{"formula": "CuZrGe2", "sg": "No. 129", "xc": "r²SCAN+rVV10", "E_f [eV/atom]": -0.54}
{"formula": "Zn8Ni3Y3", "sg": "No. 71", "xc": "r²SCAN", "E_f [eV/atom]": -0.37}
{"formula": "orthorhombic ZnSb", "sg": "Pbca", "experiment": "formation enthalpy -4.552 kcal/mol (298 K)", "xc": "r²SCAN+D4", "E_f [eV/atom]": -0.06}
{"formula": "Au2Cu2Pt", "sg": "No. 65", "xc": "r²SCAN", "E_f [eV/atom]": -0.09}
{"formula": "SnPt3", "sg": "No. 194", "experiment": "SnPt3 (phase not stated): formation enthalpy -0.52 eV/atom", "xc": "r²SCAN", "E_f [eV/atom]": -0.31}
{"formula": "Zn2AgLa8", "sg": "No. 12", "xc": "r²SCAN", "E_f [eV/atom]": -0.16}
{"formula": "CsIBr6", "sg": "No. 148", "xc": "MS1", "E_f [eV/atom]": -0.56}
{"formula": "InVTiC", "sg": "No. 164", "xc": "r²SCAN", "E_f [eV/atom]": -0.61}
{"formula": "ZnPb2SSe2", "sg": "No. 44", "xc": "r²SCAN", "E_f [eV/atom]": -0.67}
{"formula": "C7H20Cl3CoN4O5", "sg": "Pc", "xc": "r²SCAN+rVV10", "E_f [eV/atom]": -0.36}
{"formula": "HoRh2", "sg": "Fd-3m", "xc": "rev-vdW-DF2", "E_f [eV/atom]": -0.77}
{"formula": "ReMn3O8", "sg": "No. 164", "xc": "r²SCAN", "E_f [eV/atom]": -1.91}
{"formula": "FeThPN", "sg": "No. 129", "xc": "r²SCAN", "E_f [eV/atom]": -1.32}
{"formula": "YScIrO6", "sg": "P-31c", "xc": "r²SCAN", "E_f [eV/atom]": -2.46}
{"formula": "Zn3STe2", "sg": "P3m1", "xc": "HSE06", "remark": "doubtful: it includes the strain energy of another functional's geometry", "E_f [eV/atom]": -0.65}
{"formula": "BaCdSn", "sg": "Imm2", "xc": "HSE06", "remark": "doubtful: it includes the strain energy of another functional's geometry", "E_f [eV/atom]": -0.57}
{"formula": "ZnSnSbAs", "sg": "Cc", "xc": "r²SCAN+rVV10", "E_f [eV/atom]": -0.15}
{"formula": "TiIrCo4", "sg": "F-43m", "xc": "vdW-DF", "remark": "doubtful: it includes the strain energy of another functional's geometry", "E_f [eV/atom]": -0.16}
{"formula": "Sc0.5Mn0.5S", "sg": "Fm-3m", "case": "random alloy", "xc": "r²SCAN", "E_f [eV/atom]": -1.57}
{"formula": "RuNiLaB2", "sg": "No. 119", "xc": "r²SCAN", "E_f [eV/atom]": -0.53}
{"formula": "double perovskite MnMgLa2O6", "xc": "r²SCAN", "E_f [eV/atom]": -3.19}
{"formula": "InNi2Er5", "sg": "No. 140", "xc": "PBEsol", "E_f [eV/atom]": -0.38}
{"formula": "GaNbMn2", "sg": "No. 123", "xc": "r²SCAN", "E_f [eV/atom]": -0.13}
{"formula": "Cu3DyPb2Sr2O8", "sg": "No. 123", "xc": "r²SCAN", "E_f [eV/atom]": -1.93}